crystal  space group  functional  mean distance from Cd to its 4 nearest neighbours [Å]
MgCdPbSiPAs3  P1  r2SCAN  2.624